Calculated properties

| crystal | functional | electron barrier from the first layer into the second [eV] | hole barrier from the first layer into the second [eV] | calculated first layer's gap [eV] | calculated second layer's gap [eV] |
|---|---|---|---|---|---|
| In<sub>x</sub>Ga<sub>1−x</sub>P (x = 0.5)/In<sub>x</sub>Al<sub>1−x</sub>P (x = 0.625) interface, pseudomorphic on In<sub>0.5</sub>Ga<sub>0.5</sub>P(001) | HSE06+SOC | 0.134 | 0.130 | 1.936 | 2.200 |
| InAs/InAs0.125P0.875 on GaSb(001) | HSE06+SOC | 0.411 | 0.184 | 0.263 | 0.858 |
| Cd0.125Mg0.875Te/Hg0.5Mg0.5S0.25Te0.75 on CdTe(001) | HSE06+SOC | -1.22 | -0.390 | 2.64 | 1.03 |
| AlAs<sub>1−x</sub>Sb<sub>x</sub> (x = 0.5625)/InAs interface, pseudomorphic on InP(001) | HSE06+SOC | -1.078 | -0.083 | 1.480 | 0.319 |